DFT results

MoFeGe (Pnma), double counting: fixed, bands: r2scan, kelvin: 600
functional: r2SCAN+DMFT at 600 K with a fixed double counting, paramagnetic
DMFT bandgap Eg in the PM phase: 0.0 eV
largest long-time local moment (z component, paramagnetic DMFT): 1.40 μB
largest equal-time local moment ⟨m_z²⟩^(1/2) from dynamical mean-field theory (DMFT): 2.14 μB

TlBa2SbO6 (Fm-3m)
functional: r²SCAN
highest pure quadrupole resonance frequency of oxygen: 2.23 MHz

SrIn4 (Cmcm)
functional: r²SCAN
V/N: 28.4 Å³/atom

tetragonal BaTiO3 (P4mm)
functional: r2SCAN with HSE06 band edges
remark: By its imaginary polar vibration the perfect crystal would distort at 0 K, and these numbers are for the undistorted form
p-type Fermi-level pinning energy relative to the valence band maximum: 0.86 eV
n-type Fermi-level limit below the conduction band edge: -0.92 eV

LiAuO2 (Cmcm)
functional: PBE0
computed Eg: 3.57 eV

MgNiGa2Al11 (I4mm)
functional: r²SCAN
density: 3.66 g/cm3
cohesive energy: 3.51 eV/atom
DOS at EF: 0.364 per eV per atom

Sr2Pt4AgAs3 (P-4m2)
functional: r²SCAN
average net Bader charge per Sr atom: 1.45 e
average net Bader charge per Pt atom: -0.70 e
average net Bader charge per Ag atom: 0.02 e
average net Bader charge per As atom: -0.05 e

VMoGaC (P-3m1)
functional: r²SCAN
number of electrons in occupied 3d states per V atom: 3.9
occupied V 3d band centre relative to EF: -2.63 eV
number of electrons in occupied 4d states per Mo atom: 5.2
occupied Mo 4d band centre relative to EF: -3.57 eV
number of electrons in occupied 4s states per Ga atom: 1.1
occupied Ga 4s band centre relative to EF: -6.84 eV